First-principles data

Q: What does r²SCAN give for MoSi₂C₃ in P3m1?
A: The unit cell volume (6 atoms) is 67.07 Å³.